Computed values

InGa3O6 (R3)
functional: GFN1-xTB (tight binding)
volume of the unit cell (hexagonal axes): 331.9 Å³
number of formula units Z: 3

BiSb2Te4 (R-3m)
functional: r2SCAN+rVV10
conventional cell volume (hexagonal axes): 688.8 Å³
number of atoms in the cell: 21

Cl1 Ga1 Te1 (Cmc21, no. 36)
functional: r2SCAN+rVV10
unit cell volume (12 atoms): 344.8 Å³
volume per atom: 28.73 Å³

Ce3 K4 Li1 Se8 (R-3m, no. 166)
functional: r2SCAN+rVV10
unit-cell volume (hexagonal axes): 1412 Å³
number of atoms in the cell: 48

As5 Ga3 In2 (Cm, no. 8)
functional: PET-OMat-S (machine-learned potential)
cell volume: 521.0 Å³
number of formula units Z: 2

In2 Se1 Y2 (C2/m, no. 12)
functional: r²SCAN
unit-cell volume: 259.7 Å³
number of formula units Z: 2

C1 Ge2 Pb7 (R3m, no. 160)
functional: r²SCAN
volume of the conventional unit cell (hexagonal axes): 988.1 Å³
number of atoms in the cell: 30

Al5 As2 Sb3 (R3m, no. 160)
functional: GGA-PBEsol
volume of the unit cell (hexagonal axes): 797.1 Å³
number of formula units Z: 3

AuInTe2 (I-42d)
functional: r2SCAN+D3(BJ)-ATM
cell volume (16 atoms): 526.8 Å³

Mg1 Mn1 O2 (R-3m, no. 166)
functional: GGA-PBEsol
remark: not the ground state
cell volume V (hexagonal axes, 12 atoms): 120.9 Å³

Al2 O5 S1 Si2 (Cm, no. 8)
functional: GGA-PBEsol
unit cell volume (Z = 2): 235.8 Å³
volume per atom: 11.79 Å³

Ag1 Cs1 F6 (R-3, no. 148)
functional: r²SCAN
volume of the conventional unit cell (hexagonal axes): 421.2 Å³
number of atoms in the cell: 24
volume per atom: 17.55 Å³

In1 Ni6 (R-3, no. 148)
functional: HSE
remark: doubtful: the cell isn't fully relaxed
cell volume V (hexagonal axes): 274.9 Å³
number of atoms in the cell: 21

K3 Rb1 S2 (P-4m2, no. 115)
functional: r2SCAN+rVV10
cell volume: 206.9 Å³
number of formula units Z: 1
volume per atom: 34.49 Å³

O4 W1 Zr1 (Imm2, no. 44)
functional: SOGGA
unit cell volume (Z = 2): 238.4 Å³

In2 S2 Se1 (R-3m, no. 166)
functional: r2SCAN+D4
cell volume (hexagonal axes, Z = 3): 353.0 Å³
volume per atom: 23.53 Å³

chalcopyrite CdGeAs2 (I-42d)
functional: MACE-MPA-0 (machine-learned potential)
unit-cell volume: 421.3 Å³
number of atoms in the cell: 16

Ba3 Cu2 O5 Sc2 Se2 (I4/mmm, no. 139)
functional: SevenNet-0 (machine-learned potential)
cell volume V: 502.3 Å³
number of atoms in the cell: 28

Si4 Ta1 Ti1 (F222, no. 22)
functional: GGA-PBE
unit cell volume: 346.1 Å³
number of formula units Z: 4

Ni2 Te1 (P63/mmc, no. 194)
functional: r²SCAN
unit-cell volume (Z = 2): 93.06 Å³
volume per atom: 15.51 Å³

Mn5Fe2 (C2/c)
functional: PET-OMat-S (machine-learned potential)
unit cell volume (Z = 4): 296.4 Å³

Ba2 Ca1 Eu1 Mg2 (I4/mmm, no. 139)
functional: r²SCAN
remark: not the ground state
unit cell volume: 1029 Å³
number of formula units Z: 4

Cl1 Ge1 H3 (Cmc21, no. 36)
functional: HSE06+D3
cell volume: 315.8 Å³
number of formula units Z: 4

PbFCl-type BaClF
functional: r²SCAN
conventional cell volume (6 atoms): 140.5 Å³

Be3 Ca2 Pd1 (R-3m, no. 166)
functional: r²SCAN
cell volume V (hexagonal axes, Z = 3): 294.7 Å³
volume per atom: 16.37 Å³

ZnHfN2 (R-3m)
functional: HSE
cell volume V (hexagonal axes, 12 atoms): 133.9 Å³

Ba1 Cl1 Ge1 Hf1 (R3m, no. 160)
functional: GGA-PBEsol
unit cell volume (hexagonal axes, 12 atoms): 307.1 Å³

Hg1 Pb2 S6 Sn3 (P-31m, no. 162)
functional: GGA-PBEsol
conventional cell volume: 288.0 Å³
number of atoms in the cell: 12

graphane (CH) (P-3m1, no. 164)
functional: r2SCAN+rVV10
unit cell volume (4 atoms): 25.48 Å³
volume per atom: 6.370 Å³

Hf3PN (Cmcm)
functional: GGA-PBEsol
unit cell volume: 300.8 Å³
number of formula units Z: 4
volume per atom: 15.04 Å³

Ag1 Br3 I1 K3 (Cm, no. 8)
functional: HSE
unit cell volume: 597.2 Å³
number of atoms in the cell: 16

TcBr3 (Fddd)
functional: r2SCAN+rVV10
unit cell volume: 1669 Å³
number of formula units Z: 16